DFT results

Q: What does r2SCAN+U give for LiNiO₂ (space group C2/m, #12)?
A: The largest on-site spin moment (sphere-integrated) is 0.97 μB.